r2SCAN with spin–orbit coupling predicts that CdZn2O3 (Cc) (remark: The undoped crystal's own electrons and holes change the coefficient by 10 μV/K or more up to 10¹⁸ per cm³ at 600 K and up to 10¹⁹ at 900 K, and the second set's often at heavier doping and lower temperature too. Those values, of which some even have their sign reversed, hang on the gap, and on giving electrons and holes the same relaxation time. r2SCAN usually makes a gap too narrow. HSE06 gives these bands a gap of 1.72 eV) has an equilibrium electron-hole pair density of the undoped crystal at 300 K of 2.1e+14 per cm³, an equilibrium electron-hole pair density of the undoped crystal at 600 K of 1.7e+17 per cm³ and an equilibrium electron-hole pair density of the undoped crystal at 900 K of 2.1e+18 per cm³. HSE06 gives the thallium dysprosium selenide TlDySe₂ (R3̄m, rhombohedral) an equilibrium electron-hole pair density of the undoped crystal at 900 K of 2e+15 per cm³. HSE06 with spin–orbit coupling gives InBa₂SbS₅ (Cmc2₁, orthorhombic) an equilibrium electron-hole pair density of the undoped crystal at 900 K of 1.4e+15 per cm³. r2SCAN with spin–orbit coupling gives the barium silicide BaSi (Cmcm, orthorhombic) (remark: The undoped crystal's own electrons and holes change the coefficient by 10 μV/K or more up to 10²⁰ per cm³ at 300 K, up to 10²⁰ at 600 K and up to 10²¹ at 900 K, and the second set's often at heavier doping and lower temperature too. Those values, of which some even have their sign reversed, hang on the overlap, and on giving electrons and holes the same relaxation time. r2SCAN can close a real gap. HSE06 gives these bands no gap) an equilibrium electron-hole pair density of the undoped crystal at 300 K of 3.4e+20 per cm³, an equilibrium electron-hole pair density of the undoped crystal at 600 K of 4.1e+20 per cm³ and an equilibrium electron-hole pair density of the undoped crystal at 900 K of 5.2e+20 per cm³.